Calculated properties

C<sub>15</sub>H<sub>10</sub>O<sub>2</sub> (P-1); r2SCAN+rVV10; electron density of states mass 9.1 m_e; effective density of conduction states at 300 K 6.9e+20 per cm³; distance to the next conduction band 0.04 eV; hole mass 17 m_e; hole density of states mass 13 m_e; effective density of valence states at 300 K 1.2e+21 per cm³
Sr6Co3ScO12 (P1); r2SCAN+U; electron density of states mass 18 m_e; effective density of conduction states at 300 K 1.9e+21 per cm³; distance to the next conduction band of its spin 0.36 eV; hole mass 11 m_e; hole density of states mass 6.9 m_e; effective density of valence states at 300 K 4.5e+20 per cm³
C5H10ClN3 (P21/c); r2SCAN+rVV10; electron density of states mass 3.4 m_e; effective density of conduction states at 300 K 1.6e+20 per cm³; distance to the next conduction band 0.00 eV; hole mass 4.1 m_e; hole density of states mass 6.1 m_e; effective density of valence states at 300 K 3.8e+20 per cm³
BiRbF<sub>6</sub> (R-3); r²SCAN; electron density of states mass 1.2 m_e; effective density of conduction states at 300 K 3.4e+19 per cm³; hole mass 17 m_e; hole density of states mass 37 m_e; effective density of valence states at 300 K 5.6e+21 per cm³; distance to the next valence band 0.00 eV
KSrAsO4 (P212121); r²SCAN; electron density of states mass 0.46 m_e; effective density of conduction states at 300 K 7.9e+18 per cm³; distance to the next conduction band 1.25 eV; hole mass 10 m_e; hole density of states mass 12 m_e; effective density of valence states at 300 K 1e+21 per cm³
Cs3Ca2H7 (I4/mmm); r²SCAN; electron density of states mass 2.2 m_e; effective density of conduction states at 300 K 8.1e+19 per cm³; distance to the next conduction band 0.47 eV; hole mass 1.6 m_e; hole density of states mass 3.4 m_e; effective density of valence states at 300 K 1.6e+20 per cm³
Cs<sub>3</sub>Y<sub>2</sub>N<sub>9</sub>H<sub>18</sub> (R-3c); r²SCAN; electron density of states mass 0.44 m_e; effective density of conduction states at 300 K 7.3e+18 per cm³; distance to the next conduction band 1.21 eV; hole mass 5.4 m_e; hole density of states mass 3.4 m_e; effective density of valence states at 300 K 1.6e+20 per cm³
URb<sub>3</sub>I<sub>2</sub>Cl<sub>6</sub> (C2/m); r2SCAN+U; electron density of states mass 11 m_e; effective density of conduction states at 300 K 9.7e+20 per cm³; distance to the next conduction band of its spin 0.00 eV; distance to the conduction bottom of the other spin 0.50 eV; hole mass 5.3 m_e; hole density of states mass 5.3 m_e